First-principles data

Calculations on KLiTe2 (P6_3/mmc) with DFT-r2SCAN yield a volume of the conventional unit cell of 281.4 Å³ and a number of formula units Z of 2. With HISS, we obtain for La4Pt2Cu5Ag (Fmm2) a volume of the conventional unit cell (48 atoms) of 1067 Å³. With r2SCAN+rVV10, we obtain for Ba2Ag5Hg (Cmcm) a volume of the conventional unit cell (Z = 4) of 833.3 Å³ and a volume per atom of 26.04 Å³. With r2SCAN+rVV10, we obtain for half-Heusler YbNiBi a volume of the conventional unit cell of 264.2 Å³, a number of atoms in the cell of 12 and a volume per atom of 22.02 Å³. With DFT-r2SCAN, we obtain for Sr2Rh2Ir3B4 (F222) a volume of the conventional unit cell of 635.4 Å³ and a number of atoms in the cell of 44. Calculations on Li3PdSi2 (I41/amd) with DFT-r2SCAN yield a volume of the conventional unit cell of 310.6 Å³ and a number of atoms in the cell of 24. With DFT-PBEsol, we obtain for MgPbSnSe3 (P3m1) a volume of the conventional unit cell (Z = 1) of 150.9 Å³. With BEEF-vdW, we obtain for Ge3Si2C (I-4m2) a volume of the conventional unit cell of 224.0 Å³ and a number of formula units Z of 2. Calculations on Rb2CdO2 (Pbcn) with r2SCAN+rVV10 yield a volume of the conventional unit cell (Z = 4) of 414.4 Å³ and a volume per atom of 20.72 Å³. With Stillinger-Weber (force field), we obtain for CdZnS2 (Ima2) a volume of the conventional unit cell of 709.6 Å³ and a number of formula units Z of 8. Calculations on Li2ZnI4 (I-4) with r2SCAN+rVV10 yield a volume of the conventional unit cell of 471.0 Å³, a number of formula units Z of 2 and a volume per atom of 33.64 Å³. Calculations on Rb3Mg2FeF9 (P6_3/mmc) with PBE+U yield a volume of the conventional unit cell of 453.3 Å³, a number of atoms in the cell of 30 and a volume per atom of 15.11 Å³. Calculations on CsHg4Cl5 (P4/nmm) with r2SCAN+rVV10 yield a volume of the conventional unit cell of 578.0 Å³, a number of formula units Z of 2 and a volume per atom of 28.90 Å³. With r2SCAN+rVV10, we obtain for Cd2ZnSe3 (P3m1) a volume of the conventional unit cell of 158.0 Å³ and a number of atoms in the cell of 6. With DFT-HSE06, we obtain for Ag5Cu2 (I4/mmm) a volume of the conventional unit cell (14 atoms) of 225.6 Å³ and a volume per atom of 16.11 Å³. Calculations on CsLiCdF4 (P4/mmm) with PET-OMat-S (machine-learned potential) yield a volume of the conventional unit cell of 147.9 Å³ and a number of atoms in the cell of 7.